We ran r²SCAN on CaNi4Sb2 in #136 and found that its lattice constant a is 7.625 Å, its lattice constant c is 3.923 Å, its density is 7.549 g/cm³, its mean distance to the nearest neighbour is 2.583 Å and its shortest distance between two atoms is 2.500 Å.

We ran r²SCAN on HfCoAl4 in #51 and found that its resistivity times mean free path along worst axis is 21.9 ×10⁻¹⁶ Ω m² and its spin polarisation of current is 9 %.

When Sc6As3TeS2 in #12 is calculated with r²SCAN, the field gradient Vzz (Te) is 2.84 ×10²¹ V/m², the field gradient's asymmetry (Te) is 0.10, the field gradient Vzz (S) is 0.57 ×10²¹ V/m², the field gradient's asymmetry (S) is 0.53, the quadrupole coupling size (S) is 0.956 MHz and the highest NQR line (S) is 0.500 MHz.

When Cu4Al in P213 is calculated with HSE06 + SOC, the undoped Seebeck coefficient (300 K) is 1 μV/K, the undoped Seebeck coefficient (600 K) is 3 μV/K and the undoped Seebeck coefficient (900 K) is 3 μV/K.

When Ni2PdSn in #123 is calculated with PET-OMAD-S (machine-learned potential), the bulk modulus is 171 GPa.

We ran r²SCAN on the Be–AlSb(001) interface and found that its interface energy is 1.61 J/m².

When cubic Rb2S(111) on top of rhombohedral Al2O3(0001) is calculated with r²SCAN+rVV10, the work of separation is 0.947 J/m², the shortest distance across is 2.33 Å and the interface dipole is -2.01 eV.

When negative charge carriers (e⁻) in ReGaSi in #129 is calculated with HSE06 + SOC, the Seebeck coefficient at 600 K (doping 1e+18 per cm³) is -584 μV/K, the Seebeck coefficient at 600 K (doping 1e+19 per cm³) is -437 μV/K, the Seebeck coefficient at 600 K (doping 1e+20 per cm³) is -247 μV/K and the Seebeck coefficient at 600 K (doping 1e+21 per cm³) is -95 μV/K.

We ran r²SCAN on LaAcSb2 in #166 and found that its bulk modulus is 53 GPa.

When YPdBC in #129 is calculated with r²SCAN, the wavelength (dip in reflectance) is 670 nm and the reflectance (dip in reflectance) is 39 %.

We ran r²SCAN on NiSi2(001) film on Si(001) substrate, Co on the Ni site at the interface (incorporated dose: 0.84x10^14 at/cm2) (remark: an idealized interface; this method failed its lab check) and found that its segregation energy (from the interior of NiSi2) is 0.17 eV and its shift of the electron barrier (doped less clean) is 0.00 eV.

We ran r²SCAN on Na2PbHf3O8 in #160 and found that its mean Bader charge (Na) is 0.89 e, its mean Bader charge (Pb) is 1.35 e, its mean Bader charge (Hf) is 2.67 e and its mean Bader charge (O) is -1.39 e.